At the DFT-r2SCAN level, KLi2Bi [R-3m] shows a magnetization M of 0.00 μB per atom.